DFT results

compound	space group	functional	result
Ti$_{2}$RhPd	P4/mmm	r2SCAN meta-GGA	elastic constant (C11) 299 GPa; elastic constant (C12) 91.7 GPa; elastic constant (C13) 144 GPa; elastic constant (C33) 275 GPa; elastic constant (C44) 68.9 GPa; elastic constant (C66) 36.5 GPa
Y$_{2}$CoSn$_{2}$	C2/m	r2SCAN meta-GGA	elastic constant (C44) 56.4 GPa; elastic constant (C55) 45.1 GPa; elastic constant (C66) 43.7 GPa; elastic constant (C15) -4.7 GPa; elastic constant (C25) 6.6 GPa; elastic constant (C35) 1.8 GPa